Ti8PdSi2Sb4 in I-42m, 121Sb Mössbauer spectrum by r2SCAN → isomer shift against InSb (Sb) 1.88 mm/s, quadrupole coupling (Sb) -2.82 mm/s, field gradient Vzz (Sb) 6.42 ×10²¹ V/m², field gradient's asymmetry (Sb) 0.89